crystal, symmetry, system, method, remark, result, experiment
MgMnZn2N, P4/mmm, -, LDA+SOC, not the ground state, magnetization M 0.43 μ_B/atom, -
Ba3HoInS6, R-3c, -, r²SCAN+rVV10, 4f levels left out, E_hull 0.0 meV/atom; volumetric mass density 5.07 g/cc, -
Cu2ZnSnSe4, I-42m, interstitial H, HSE06, -, (+/0) donor level above the valence band 0.60 eV; (+/0) donor level below the conduction band 0.01 eV, -
alpha-Bi2O3, P21/c, -, r²SCAN+rVV10, -, shear modulus 33 GPa; elastic modulus (E) 86 GPa, "Bi2O3 (β (tetragonal)): Young's modulus = 90 GPa (490 nm film on fused quartz, (021) oriented, nanoindentation)"
NbV2Rh, Ama2, -, r²SCAN, -, ρλ along the worst axis 15.0 ×10⁻¹⁶ Ω m², -
Cu3VTeS3, R3m, -, r²SCAN, -, "peak electromechanical coupling k² of the shear thickness mode 1.0 %; highest e31,f under substrate clamping 0.17 C/m2; maximum piezoelectric energy-harvesting figure of merit (FOM) 0.4 GPa", -
Al7PSb6, I-4m2, -, SevenNet-0 (machine-learned potential), -, lowest zone-center optical phonon frequency (negative if imaginary) 35.36 cm^-1, -
FeSi2 (2 0 1) surface, Pnma, treated as non-magnetic, r²SCAN, -, surface energy σ 1.85 J m⁻², -
half-Heusler LaPtBi, -, -, HSE06, -, computed SOC-corrected band gap 0.00 eV, -
cubic CdSe, F-43m, -, OFR2, -, hole eff. mass (directional harmonic avg.) 0.189 m_e, CdSe (P63mc): hole mass = 0.6 m_e (density-of-states)
BaMnAlF7, C2/c, -, r²SCAN+U, without LO-TO splitting, maximum zone-center phonon frequency (no LO-TO splitting) 653 cm^-1, -
TiMoAlN, P6_3mc, "W replacing Mo (WMo), 1 of 8 replaced", HSE06, -, energy of substitution 0.42 eV, -